Computed values

Crystal & Space group & Method & Result & experiment \\
\hline
monoclinic nitryl hexafluoroarsenate & C2/m, #12 & HSE06 & theoretical min. direct gap 6.01 eV; theoretical E$_{g}$ (with SOC) 5.97 eV & - \\
ordered Rb$_{0.25}$Li$_{0.75}$TaO$_3$ & No. 204 & HSE06 & theoretical min. direct gap 4.51 eV; theoretical E$_{g}$ (with SOC) 4.33 eV; theoretical SOC-corrected minimum direct gap 4.33 eV & - \\
triclinic CoAgPO$_{4}$ & P$\bar{1}$, #2 & r²SCAN+U & theoretical min. direct gap 2.35 eV & - \\
monoclinic Cs$_{2}$Ag$_{2}$HgAs$_{2}$ (cesium silver mercury arsenide) & C2/m, #12 & HSE06 & theoretical min. direct gap 2.20 eV & - \\
half-Heusler PtScSb & - & HSE06 & theoretical min. direct gap 1.37 eV; volumetric mass density 9.44 g/cc; ΔE vs. competing phases -299 meV per atom & - \\
tetragonal NaClF$_{4}$ & I$\bar{4}$m2, #119 & HSE06 & theoretical min. direct gap 5.64 eV; theoretical E$_{g}$ (with SOC) 5.59 eV & - \\
orthorhombic germanium oxide & Pmn2$_{1}$, #31 & HSE06 & theoretical min. direct gap 4.10 eV; volumetric mass density 6.07 g/cc; ΔE vs. competing phases 25 meV per atom & GeO2 (phase not stated): density = 4.228 g/cm³ (given as specific gravity); GeO2 (rutile, P42/mnm): band gap = 4.68 eV \\
orthorhombic strontium zirconium oxide & Cmcm, #63 & HSE06 & theoretical min. direct gap 5.10 eV; theoretical E$_{g}$ (with SOC) 5.08 eV & - \\